1. VRuP (F-43m): PBEsol isotropic shear modulus μ (Hill approximation) 66.33 GPa, Hill-averaged Young's modulus 180.8 GPa, elastic stiffness coefficient c11 280.7 GPa, elastic stiffness coefficient c12 189.6 GPa, elastic stiffness coefficient c44 85.32 GPa, Voigt-Reuss-Hill Poisson ratio ν_VRH 0.363
2. LaAg5 (F-43m): MACE-MPA-0 (machine-learned potential) isotropic shear modulus μ (Hill approximation) 24.78 GPa, Hill-averaged Young's modulus 66.50 GPa, elastic stiffness coefficient c11 95.37 GPa, elastic stiffness coefficient c12 57.30 GPa, elastic stiffness coefficient c44 29.57 GPa, Voigt-Reuss-Hill Poisson ratio ν_VRH 0.342
3. GaAl3As2Sb2 (P3m1): PET-OMat-S (machine-learned potential) isotropic shear modulus μ (Hill approximation) 31.04 GPa, Hill-averaged Young's modulus 77.98 GPa, elastic stiffness coefficient c11 97.25 GPa, elastic stiffness coefficient c12 35.58 GPa, elastic stiffness coefficient c13 24.52 GPa, elastic stiffness coefficient c33 115.8 GPa
4. Au2Cu2O3 (I41/amd): MACE-MPA-0 (machine-learned potential) isotropic shear modulus μ (Hill approximation) 17.35 GPa, Hill-averaged Young's modulus 49.03 GPa, elastic stiffness coefficient c11 114.9 GPa, elastic stiffness coefficient c12 59.85 GPa, elastic stiffness coefficient c13 92.92 GPa, elastic stiffness coefficient c33 195.9 GPa
5. Au2In2SnSb (R3m): PET-OMAD-S (machine-learned potential) isotropic shear modulus μ (Hill approximation) 6.75 GPa, Hill-averaged Young's modulus 19.60 GPa, elastic stiffness coefficient c11 80.65 GPa, elastic stiffness coefficient c12 65.07 GPa, elastic stiffness coefficient c13 61.62 GPa, elastic stiffness coefficient c33 80.82 GPa
6. gadolinium pyrogermanate (Gd2Ge2O7) (C2/m): SevenNet-0 (machine-learned potential) isotropic shear modulus μ (Hill approximation) 40.38 GPa, Hill-averaged Young's modulus 108.8 GPa, Voigt-Reuss-Hill Poisson ratio ν_VRH 0.346, speed of sound (longitudinal, polycrystalline) 5.460 km s⁻¹, isotropic aggregate V_S 2.646 km s⁻¹, Debye temperature from elastic wave velocities 359.2 K
7. Pt5Au (P-62m), with the lattice vectors of Pt5Cu: SevenNet-l3i5 (machine-learned potential) isotropic shear modulus μ (Hill approximation) 66.25 GPa, Hill-averaged Young's modulus 184.6 GPa, elastic stiffness coefficient c11 401.4 GPa, elastic stiffness coefficient c12 272.2 GPa, elastic stiffness coefficient c13 212.6 GPa, elastic stiffness coefficient c33 402.4 GPa
8. Ti5MnRh4 (P4/mmm): PET-OMat-S (machine-learned potential) isotropic shear modulus μ (Hill approximation) 53.91 GPa, Hill-averaged Young's modulus 147.1 GPa, elastic stiffness coefficient c11 265.6 GPa, elastic stiffness coefficient c12 114.2 GPa, elastic stiffness coefficient c13 160.3 GPa, elastic stiffness coefficient c33 228.4 GPa
9. Y4Ni3PdAs4 (Pmm2): SevenNet-l3i5 (machine-learned potential) isotropic shear modulus μ (Hill approximation) 38.56 GPa, Hill-averaged Young's modulus 103.5 GPa, maximum phonon frequency at Γ (simulation cell) 270.5 1/cm, Voigt-Reuss-Hill Poisson ratio ν_VRH 0.342, speed of sound (longitudinal, polycrystalline) 4.862 km s⁻¹, isotropic aggregate V_S 2.380 km s⁻¹
10. MgCdZn2S4 (I-42m): CAM-B3LYP isotropic shear modulus μ (Hill approximation) 29.06 GPa, Hill-averaged Young's modulus 76.43 GPa, elastic stiffness coefficient c11 90.96 GPa, elastic stiffness coefficient c12 56.80 GPa, elastic stiffness coefficient c13 57.07 GPa, elastic stiffness coefficient c33 95.72 GPa
11. Y3CuS6 (P-1): MACE-MPA-0 (machine-learned potential) isotropic shear modulus μ (Hill approximation) 21.43 GPa, Hill-averaged Young's modulus 57.58 GPa, Voigt-Reuss-Hill Poisson ratio ν_VRH 0.343, speed of sound (longitudinal, polycrystalline) 4.829 km s⁻¹, isotropic aggregate V_S 2.359 km s⁻¹, Debye temperature from elastic wave velocities 279.3 K
12. LaIn2BiS4 (P2/m): PBEsol isotropic shear modulus μ (Hill approximation) 20.39 GPa, Hill-averaged Young's modulus 52.99 GPa, maximum phonon frequency at Γ (simulation cell) 255.0 1/cm, Voigt-Reuss-Hill Poisson ratio ν_VRH 0.299, speed of sound (longitudinal, polycrystalline) 3.591 km s⁻¹, isotropic aggregate V_S 1.922 km s⁻¹
13. AgGa2SbTe2 (I-4m2): PBEsol isotropic shear modulus μ (Hill approximation) 19.82 GPa, Hill-averaged Young's modulus 52.42 GPa, elastic stiffness coefficient c11 77.27 GPa, elastic stiffness coefficient c12 28.27 GPa, elastic stiffness coefficient c13 40.51 GPa, elastic stiffness coefficient c33 69.62 GPa
14. BaSrZn2O4 (Pmn2_1): SevenNet-0+D3(BJ) (machine-learned potential) isotropic shear modulus μ (Hill approximation) 42.27 GPa, Hill-averaged Young's modulus 110.6 GPa, maximum phonon frequency at Γ (simulation cell) 627.6 1/cm, E_mix (ref. SrZnO2 and BaZnO2, both Pnma) 14.12 meV/atom, Voigt-Reuss-Hill Poisson ratio ν_VRH 0.308, speed of sound (longitudinal, polycrystalline) 5.098 km s⁻¹
15. Sr2AsBr (I4_1/amd): SevenNet-0 (machine-learned potential) isotropic shear modulus μ (Hill approximation) 15.63 GPa, Hill-averaged Young's modulus 41.42 GPa, elastic stiffness coefficient c11 76.89 GPa, elastic stiffness coefficient c12 17.69 GPa, elastic stiffness coefficient c13 23.34 GPa, elastic stiffness coefficient c33 71.84 GPa
16. MgNi6As2P2 (Amm2): MACE-MPA-0 (machine-learned potential) isotropic shear modulus μ (Hill approximation) 41.44 GPa, Hill-averaged Young's modulus 113.3 GPa, maximum phonon frequency at Γ (simulation cell) 338.2 1/cm, E_mix (ref. MgNi6As4 and MgNi6P4, both P-6m2) -15.17 meV/atom, Voigt-Reuss-Hill Poisson ratio ν_VRH 0.367, speed of sound (longitudinal, polycrystalline) 5.303 km s⁻¹
17. Cs2KLa3Te5Se (P1): PBEsol isotropic shear modulus μ (Hill approximation) 14.58 GPa, Hill-averaged Young's modulus 37.04 GPa, maximum phonon frequency at Γ (simulation cell) 146.8 1/cm, E_mix (ref. Cs2KLa3Te6 and Cs2KLa3Se6, both C2/m) 3.664 meV/atom, Voigt-Reuss-Hill Poisson ratio ν_VRH 0.270, speed of sound (longitudinal, polycrystalline) 3.033 km s⁻¹
18. BaCu2GaS4 (I-42m): PET-OMAD-S (machine-learned potential) isotropic shear modulus μ (Hill approximation) 24.25 GPa, Hill-averaged Young's modulus 64.65 GPa, elastic stiffness coefficient c11 116.2 GPa, elastic stiffness coefficient c12 67.24 GPa, elastic stiffness coefficient c13 46.80 GPa, elastic stiffness coefficient c33 65.67 GPa
19. ZnIn2S2Se2 (C2): SevenNet-0 (machine-learned potential) isotropic shear modulus μ (Hill approximation) 14.57 GPa, Hill-averaged Young's modulus 37.35 GPa, Voigt-Reuss-Hill Poisson ratio ν_VRH 0.282, speed of sound (longitudinal, polycrystalline) 3.249 km s⁻¹, isotropic aggregate V_S 1.791 km s⁻¹, Debye temperature from elastic wave velocities 198.1 K
20. La3B2C2O2 (C2/m): MACE-MPA-0 (machine-learned potential) isotropic shear modulus μ (Hill approximation) 45.99 GPa, Hill-averaged Young's modulus 119.2 GPa, Voigt-Reuss-Hill Poisson ratio ν_VRH 0.296, speed of sound (longitudinal, polycrystalline) 5.126 km s⁻¹, isotropic aggregate V_S 2.760 km s⁻¹, Debye temperature from elastic wave velocities 371.1 K
21. Ag7Cu (R-3m): PET-OMat-S (machine-learned potential) isotropic shear modulus μ (Hill approximation) 22.11 GPa, Hill-averaged Young's modulus 61.32 GPa, elastic stiffness coefficient c11 130.5 GPa, elastic stiffness coefficient c12 75.20 GPa, elastic stiffness coefficient c13 65.58 GPa, elastic stiffness coefficient c33 137.1 GPa
22. Cd3Zn3SeSTe4 (Pm), superlattice period 1 + 1: PET-MAD-S 1.6 (machine-learned potential) isotropic shear modulus μ (Hill approximation) 18.73 GPa, Hill-averaged Young's modulus 49.41 GPa, maximum phonon frequency at Γ (simulation cell) 263.4 1/cm, Voigt-Reuss-Hill Poisson ratio ν_VRH 0.319, speed of sound (longitudinal, polycrystalline) 3.575 km s⁻¹, isotropic aggregate V_S 1.843 km s⁻¹
23. CoNi3Te8 (R-3): PET-OMat-S (machine-learned potential) isotropic shear modulus μ (Hill approximation) 35.97 GPa, Hill-averaged Young's modulus 94.25 GPa, maximum phonon frequency at Γ (simulation cell) 195.4 1/cm, E_mix (ref. NiTe2 and CoTe2, both Pa-3) 1.195 meV/atom, Voigt-Reuss-Hill Poisson ratio ν_VRH 0.310, speed of sound (longitudinal, polycrystalline) 4.031 km s⁻¹
24. BeCuGaSe3 (Cm): PET-OMAD-S (machine-learned potential) isotropic shear modulus μ (Hill approximation) 34.13 GPa, Hill-averaged Young's modulus 87.96 GPa, Voigt-Reuss-Hill Poisson ratio ν_VRH 0.289, speed of sound (longitudinal, polycrystalline) 4.658 km s⁻¹, isotropic aggregate V_S 2.538 km s⁻¹, Debye temperature from elastic wave velocities 311.5 K